Computed values

We ran HSE06 on Y4Co2NiGa [Pmm2] (remark: doubtful: it includes the strain energy of another functional's geometry) and found that its energy of mixing from Y4Co3Ga and Y4Ni3Ga in the Pmm2 structure is 139.8 meV/atom.